First-principles data

compound & symmetry & functional & result \\
\hline
V$_{2}$MoGe$_{2}$ & P4/mbm & PET-OMat-S (machine-learned potential) & unit cell volume (10 atoms) 146.3 Å³ \\
Li$_{4}$Ni$_{2}$Cr$_{3}$O$_{9}$ & C2 & r²SCAN+U & unit cell volume 308.2 Å³; number of formula units Z 2 \\
TaTiN$_{2}$ & P$\bar{6}$ & GGA-PBE & unit-cell volume (12 atoms) 132.4 Å³ \\
HfTaGe$_{2}$ & P4/mmm & GGA-PBEsol & unit cell volume (Z = 1) 73.36 Å³ \\